Computed values

Al₂₆.₇La₅.₉Si₃.₅Y₃.₁O₆₀.₇ glass by r²SCAN (remark: a learned potential made the glass) -> ΔEf -3.267 eV/atom
In₂GaAl₂P₅ in I-4m2, tetragonal by PBEsol -> heat of formation -0.38 eV/atom
YPtCu in P-6m2, hexagonal by r²SCAN -> maximum ρλ over the transport axes 16.9 ×10⁻¹⁶ Ω m²
RaCr(PO₄)₂ in C2/m, monoclinic by r2SCAN+U -> magnetic moment per atom 0.17 μ_B/atom
MgHfSn₂ in R-3m, rhombohedral by r²SCAN -> L* 83, a* coordinate in CIELAB color space -1, CIELAB b* -1, CIELAB chroma C* 1
FeVO₃ in Pna2₁, orthorhombic by r2SCAN+U -> density ρ 5.22 g/cm³, E_compound − E_competing phases 85 meV/atom
K3NaO2 in P-3m1 by HSE06 (remark: doubtful) -> reciprocal of the direction-averaged inverse hole effective mass 5.994 m₀
TiMnSb in P4/nmm, tetragonal by SevenNet-l3i5 (machine-learned potential) -> lowest zone-center optical phonon frequency (negative if imaginary) 92.93 cm⁻¹
CuMgRhF₆ in P4₂nm, tetragonal by r²SCAN -> bulk elastic modulus 105 GPa
CuC₁₀N₄H₄S₄Cl₂ in P-1, triclinic by HSE06 -> calculated direct band gap 1.45 eV
C₁₂H₂₁ClO₃Sn₂ in P-1, triclinic by r2SCAN+rVV10 -> calculated electronic band gap 4.47 eV
Ga3AlO6 in R-3, Ga vacancy, site 6c at 0 0 0.32 by HSE06 -> photoluminescence linewidth at 300 K for recombination of a conduction-band electron with the defect in charge state -2 0.78 eV
tetragonal MnPd(001) deposited on tetragonal MgAs₄(101) by r2SCAN+rVV10 (remark: this method failed a lab check: work of separation) -> work of interfacial separation 1.95 J m⁻²
Hf₈ON₂ in C2/m, monoclinic by r²SCAN -> Hf 5d PDOS at EF (states/eV/Hf atom) 0.53, O 2p PDOS at EF (states/eV/O atom) 0.031, N 2p PDOS at EF (states/eV/N atom) 0.043
ScIrSi₃ in I4mm, tetragonal by r²SCAN -> absorption cross section per particle volume (C_abs/V) for a small sphere immersed in water, 400 to 700 nm 11 μm²/μm³, absorption cross section per particle volume (C_abs/V) for a small sphere immersed in water, 700 to 1350 nm 3.7 μm²/μm³
ZrFeRhIn in F-43m, cubic by r²SCAN -> cohesion energy 4.97 eV/atom, density ρ 9.07 g/cm³
Hf₃Zn₂In in P4/mmm, tetragonal by PET-OMat-S (machine-learned potential) -> lowest zone-center optical phonon frequency (negative if imaginary) 61.26 cm⁻¹
BN/WSe₂ vdW heterojunction by r2SCAN+rVV10 with HSE06 band edges -> band offset CBM(BN) − CBM(WSe₂) 2.44 eV
CaZrSeO6 in P312, +1.6% biaxial strain in the (11-20) plane, other dimensions held by HSE06 -> calculated electronic band gap 3.83 eV
Ba₃AuAs in C2/m, monoclinic by r2SCAN+rVV10 -> maximum ρλ over the transport axes 53.4 ×10⁻¹⁶ Ω m², current spin polarization 8 %
La₂B₃C₂ in P2/m, monoclinic by r²SCAN -> mean atoms-in-molecules (AIM) basin volume for La 21.7 Å^3, mean atoms-in-molecules (AIM) basin volume for B 8.3 Å^3, mean atoms-in-molecules (AIM) basin volume for C 18.1 Å^3
PtCuZn₂ in Pmmn, orthorhombic by r²SCAN -> D(EF) 0.31 per eV per atom
CuAl2-type Ta2Ni in I4/mcm by PET-OMat-S (machine-learned potential) -> lowest zone-center optical phonon frequency (negative if imaginary) 95.95 cm⁻¹
neodymium oxyfluoride (NdOF) in Pnma, orthorhombic by the Bethe-Salpeter equation (on r2SCAN's bands) -> BSE-calculated electron–hole binding energy of the lowest-lying spin-singlet exciton 1.256 eV, energy separation from S1 to the first bright excitonic state 82 meV, energy difference ΔE between the first non-dark singlet state and the lowest singlet state 82 meV, total oscillator strength density of the lowest-lying bright exciton 1.67 per nm³, polarization-maximized oscillator strength of the lowest bright excitonic transition 5.0 per nm³, exciton singlet–triplet splitting 178.0 meV
Ba₃Mg₂Cu₂P₄ in P-3m1, trigonal by r2SCAN shifted to the HSE06 gap -> long-wavelength index of refraction 3.00, high-frequency dielectric constant 8.99, n at 589 nm 3.84, long-wavelength birefringence 0.226, optical anisotropy Δn (589 nm) 0.604, direct absorption onset at α = 1 μm⁻¹ 1.65 eV
CrV₅(PO₄)₆ in P1, triclinic by r2SCAN+U -> magnetic moment per atom 0.03 μ_B/atom
ZnTiWO₆ in P-31c, trigonal by r2SCAN shifted to the HSE06 gap -> direct absorption onset at α = 1 μm⁻¹ 4.45 eV, calculated onset energy in excess of the band gap Eg 0.35 eV, direct absorption onset at α = 10 μm⁻¹ 4.58 eV, coefficient of direct absorption for 589 nm light 0.00 per μm, η_max of an ideal 0.5 μm thick solar cell (direct transitions only) 0.0 %
Y2Ni5Si2 in P4/mmm by PBEsol -> lowest zone-center optical phonon frequency (negative if imaginary) 91.10 cm⁻¹
SrZrGeO₅ in C2/c, monoclinic by r²SCAN -> O 2p orbital occupancy per atom 5.1, DOS-weighted average of E − E_VBM over occupied O 2p states -1.88 eV
MgMoN2 in P63/mmc, holes by r2SCAN + spin-orbit coupling (remark: The undoped crystal's own electrons and holes change the coefficient by 10 μV/K or more up to 10¹⁸ per cm³ at 900 K, and the second set's often at heavier doping and lower temperature too. Those values hang on the gap, and on giving electrons and holes the same relaxation time. r2SCAN usually makes a gap too narrow. HSE06 gives these bands a gap of 1.24 eV) -> S at carrier concentration 1e+18 cm⁻³ and T = 900 K 320 uV/K, S at carrier concentration 1e+19 cm⁻³ and T = 900 K 347 uV/K, S at carrier concentration 1e+20 cm⁻³ and T = 900 K 168 uV/K
Ti₄V₃Co₅ in Amm2, orthorhombic by r²SCAN -> Ti 3d orbital occupancy per atom 2.9, centroid of the occupied Ti 3d PDOS (EF = 0) -1.82 eV, V 3d orbital occupancy per atom 4.0, centroid of the occupied V 3d PDOS (EF = 0) -2.04 eV, Co 3d orbital occupancy per atom 7.9, centroid of the occupied Co 3d PDOS (EF = 0) -2.26 eV
Mg8AgAu2 in Immm by r²SCAN (remark: metallic, and in good metals electrons carry most of the heat) -> Pugh's ratio B/G 3.44, longitudinal elastic wave velocity (vl) 3.95 km s⁻¹, speed of sound (transverse waves) 1.81 km s⁻¹, Debye-averaged speed of sound 2.04 km s⁻¹, T_Debye 225 K, κL,min 0.58 W/(m·K)